| crystal | symmetry | case | theory | remark | result | measured |
|---|---|---|---|---|---|---|
| RbSiH₃ | P2₁/m, monoclinic | - | LDA | - | ΔEf -0.23 eV atom⁻¹ | - |
| AlVO₄ | C2/m, monoclinic | O vacancy defect (Va_O), site 4i at 0.14 0 0.01, in the growth that favours it most | r²SCAN with HSE06 band edges | further charges may be stable | formation energy for EF in the middle of the band gap 0.04 eV | - |
| LaScS₂ | P4/mmm, tetragonal | on the lattice of LaYS2 | rev-vdW-DF2 | - | density of states N(E) averaged over approximately EF ± 0.2 eV 0.730 states/eV per atom; average Fermi velocity 5.035 10⁵ m/s | - |
| BaSr₃O₄ | Pm-3m, cubic | -1% biaxial strain in the (001) plane | optB88-vdW | - | lowest zone-center optical phonon frequency (negative if imaginary) 73.92 1/cm | - |
| eskolaite (Cr₂O₃) | - | - | r²SCAN+U | - | ΔEf -2.38 eV atom⁻¹ | formation enthalpy = -1135 kJ/mol (298.15 K) |
| Cr2CoGa | Immm | - | r2SCAN | - | ΔEf -0.06 eV atom⁻¹ | - |
| RbIn2NpBr6 | R3 | - | HSE06 | - | calculated Eg (direct) 3.66 eV | - |
| Ge₂WF₈ | P-1, triclinic | - | r²SCAN+U+rVV10 | - | average spin moment per W atom including induced moments 2 Bohr magnetons | - |
| MoAs | P-6m2 | -2% uniaxial strain along [0001] | PBEsol | - | calculated band-gap energy 0.00 eV | - |
| KSmTe2 | R-3m | - | HSE06 | 4f levels left out | calculated band-gap energy 1.86 eV | - |
| NaRa₂O₆I | Fm-3m, cubic | - | r²SCAN+D3(BJ) | - | lowest zone-center optical phonon frequency (negative if imaginary) 90.04 1/cm; ⟨ε∞⟩ 3.416; direction-averaged n(0) 1.848; birefringence (ne − no) 0.000 | - |
| Pr₂O₃ | Ia-3, cubic | - | HSE06 | - | ε∞ 3.74; n 1.93; optical birefringence 0.000; below-bandgap Fresnel reflectance 0.101; electronic part of the polarisability (αel) 10.2 Å³ per formula unit | - |
| GdWO₄Cl | C2/m, monoclinic | - | r2SCAN | - | average spin moment per Gd atom including induced moments 7 Bohr magnetons | - |
| C54 TiGe₂ | Fddd, orthorhombic | +1% biaxial strain in the (001) plane, other dimensions held | r2SCAN | - | lowest zone-center optical phonon frequency (negative if imaginary) 91.67 1/cm | - |
| Ba3Mo2O8 | C2 | - | r²SCAN+U | - | stabilisation energy of spiral magnetic order with respect to the lowest-energy collinear order 0.0 meV per magnetic atom; departure from collinearity between the closest mutually rotated neighbouring moments in the spiral 0.00 degrees; spin-spiral rotation angle per unit length 0 ° per nm | - |
| La₄Rh₂Ag₅ | P2/m, monoclinic | - | r2SCAN | - | bulk elastic modulus 64 GPa | - |
| ZnCrIrO6 | P42nm | - | r2SCAN | - | B/G 2.52; speed of sound (longitudinal) 6.56 km s⁻¹; transverse acoustic velocity 3.34 km s⁻¹; average speed of sound 3.74 km s⁻¹; Debye temperature θD 514 K; minimum lattice contribution to the thermal conductivity 1.6 W m-1 K-1 | - |
| GeIrSe | P2₁, monoclinic | Ge vacancy defect (Vac_Ge), site 2a at 0.15 0 0.13, in the growth that favours it most | r²SCAN with HSE06 band edges | further charges may be stable | formation energy for EF in the middle of the band gap 2.81 eV | - |
| Sc₂Au₄ZnSn | R-3m, rhombohedral | - | r2SCAN | - | electric field gradient Vzz at Sc 0.58 ×10²¹ V/m²; EFG asymmetry parameter η at the Sc site 0.00; absolute value of the nuclear quadrupole coupling constant of scandium 3.10 MHz; highest zero-field quadrupole resonance frequency of the Sc nuclei 0.663 MHz; electric field gradient Vzz at Zn -1.36 ×10²¹ V/m²; EFG asymmetry parameter η at the Zn site 0.00 | - |
| ScMn₂B₆ | Immm, orthorhombic | no spin | r2SCAN | - | volume per atom 8.5 Å³/atom | - |
| YCu₆Si₂ | P4/mmm, tetragonal | - | r2SCAN | - | calculated band-gap energy 0.00 eV | - |
| YScAg₄ | P4/mmm, tetragonal | - | r2SCAN | - | DOS at the Fermi level 0.39 per eV per atom | - |
| Y₃ZnAlIn | I4/mmm, tetragonal | - | PBEsol | - | volume per atom 23.4 Å³/atom | - |
| YRhGa3Ge | I4mm | - | r2SCAN | - | Re(ε) at 633 nm 2.2; ε2 at 633 nm 22 | - |
| Ni₂PdF₈ | C2/m, monoclinic | - | r²SCAN+U | - | B/G 2.57; speed of sound (longitudinal) 5.16 km s⁻¹; transverse acoustic velocity 2.61 km s⁻¹; average speed of sound 2.93 km s⁻¹; Debye temperature θD 385 K; minimum lattice contribution to the thermal conductivity 1.1 W m-1 K-1 | - |
| YbPt | Pnma, orthorhombic | - | r2SCAN | - | largest sphere-integrated spin magnetic moment 0.41 Bohr magnetons; energy difference E_non-AM − EAM between the most stable non-altermagnetic and altermagnetic orders -0.3 meV per magnetic atom | - |
| Ba₃Be₄Si₄B₄O₂₁ | Pmn2₁, orthorhombic | - | G0W0 with spin-orbit coupling | - | calculated band-gap energy 9.50 eV | - |
| Eu₃Sb₅O₁₂ | I-43m, cubic | - | r2SCAN | - | ΔEf -2.14 eV atom⁻¹ | - |
| CsReOF₆ | P2₁/c, monoclinic | - | r2SCAN | - | G 7.1 GPa; modulus of elasticity 18.4 GPa; Poisson's coefficient ν 0.30; mass density 4.86 g cm⁻³; bulk modulus −V(∂P/∂V) 14.6 GPa; AU 0.40 | - |
| Pd₇Pt₃ | C2/m, monoclinic | - | r2SCAN | - | d ln μ/d ln V of the magnetic moment μ 4.31; bulk modulus −V(∂P/∂V) 204 GPa | - |
| Zn-Sn-Ga-O glass (cation ratio Zn:Sn:Ga = 53:38:9) | - | - | r2SCAN | a learned potential made the glass | dielectric constant κ (static) 15.435 | - |
| AgAl₃As₂Te₂ | P-4m2, tetragonal | Te vacancy defect (Vac_Te), in the growth that favours it most | r²SCAN+rVV10 with HSE06 band edges | further charges may be stable | formation energy for EF in the middle of the band gap 1.37 eV | - |